chromium silicide (Cr$_{5}$Si$_{3}$) (No. 140) by r²SCAN+rVV10 → volume of the unit cell (Z = 4) 386.2 Å³, volume per atom 12.07 Å³
titanium vanadium boride (TiVB$_{2}$) (No. 38) by TM → volume of the unit cell 77.44 Å³, number of formula units Z 2
Mn3Ni3Sn2 (Pm) by MACE-MPA-0 (machine-learned potential) → volume of the unit cell (Z = 1) 114.0 Å³, volume per atom 14.25 Å³
tantalum tungsten molybdenum selenide (TaW$_{2}$MoSe$_{8}$) (No. 156) by GFN1-xTB (tight binding) → volume of the unit cell (Z = 1) 227.7 Å³, volume per atom 18.97 Å³
cadmium aluminum selenide (CdAl$_{2}$Se$_{4}$) (No. 227) by DFT (r2SCAN) → volume of the unit cell 1279 Å³, number of atoms in the cell 56
strontium lead ruthenium oxide (SrPbRu$_{2}$O$_{6}$) (No. 121) by DFT-PBE → volume of the unit cell 249.2 Å³, number of atoms in the cell 20
ordered Ga$_{0.75}$Al$_{0.25}$As$_{0.5}$Sb$_{0.5}$ (No. 25) by PET-OMat-S (machine-learned potential) → volume of the unit cell 214.7 Å³, number of atoms in the cell 8, volume per atom 26.84 Å³
Ag-Cu-Ti compound AgCu$_{2}$Ti (No. 216) by EAM (force field) → volume of the unit cell (16 atoms) 243.3 Å³
NbMoFe4 (F-43m) by DFT (r2SCAN) → volume of the unit cell 319.9 Å³, number of atoms in the cell 24
mercury gallium tin chloride (HgGa$_{2}$SnCl$_{8}$) (No. 166) by r²SCAN+rVV10 → volume of the unit cell (hexagonal axes) 1018 Å³, number of formula units Z 3
Ge$_{3}$Se$_{8}$Sr$_{2}$ (No. 12) by DFT-PBEsol → volume of the unit cell (Z = 2) 682.6 Å³
bismuth molybdenum nitride (BiMoN$_{3}$) (No. 63) by PET-OMat-S (machine-learned potential) → volume of the unit cell 294.2 Å³, number of atoms in the cell 20